Computed values

## Al2CaSe4 (Cccm)
r2SCAN with spin–orbit coupling results
r2SCAN gap with the coupling: 3.46 eV

## Ba3Se2S (Immm)
r2SCAN with spin–orbit coupling results
r2SCAN gap with the coupling: 2.28 eV

## Na3LiFeH6 (R-3m)
r2SCAN with spin–orbit coupling results
r2SCAN gap with the coupling: 1.78 eV

## BiScO3 (R3c)
r2SCAN with spin–orbit coupling results
r2SCAN gap with the coupling: 3.14 eV